DFT results

Crystal  Space group  Case  Theory  Minimum over k of E$_c$(k) − E$_v$(k) in r2SCAN-based G0W0 [eV]  Direct QP gap minus fundamental QP gap (G_0W_0 from r2SCAN) [eV]
La3AgSiS7  P63  start: r²SCAN  G0W0@r²SCAN  3.24  0.16
K$_3$Ti$_2$NH$_3$OF$_{15}$  #1  -  G0W0@r²SCAN  5.97  0.02